[rSCAN] BaRhNiGa2 (I-4m2): cell volume V = 208.1 Å³, number of formula units Z = 2
[DFT-PBEsol] Pb6S3Se2Te (P2/m, monoclinic): cell volume V = 335.5 Å³, number of formula units Z = 1, volume per atom = 27.96 Å³
[r2SCAN-L] MgIn5O8 (F-43m, cubic): cell volume V (Z = 4) = 765.5 Å³
[DFT-r2SCAN] K4PbO4 (P-1, triclinic): cell volume V = 374.6 Å³, number of atoms in the cell = 18
[DFT-r2SCAN] AuSnAs (C2, monoclinic): cell volume V (12 atoms) = 301.6 Å³, volume per atom = 25.14 Å³
[rev-vdW-DF2] 2H-tungsten diselenide: cell volume V (6 atoms) = 123.7 Å³
[DFT-r2SCAN] ZrAgGe2 (P4/nmm): cell volume V (Z = 2) = 144.5 Å³
[PET-OMAD-S (machine-learned potential)] SrMg2N2 (P-3m1, trigonal): cell volume V = 71.23 Å³, number of formula units Z = 1
[DFT-r2SCAN] CDA (Fdd2, orthorhombic): cell volume V = 1020 Å³, number of atoms in the cell = 64, volume per atom = 15.93 Å³
[DFT (LDA)] CoNi7 (Fm-3m, cubic): cell volume V = 321.2 Å³, number of atoms in the cell = 32, volume per atom = 10.04 Å³
[SCAN] alpha-aluminum: cell volume V (4 atoms) = 64.20 Å³
[DFT-r2SCAN] CaTbGe3 (Pmmn): cell volume V = 226.0 Å³, number of atoms in the cell = 10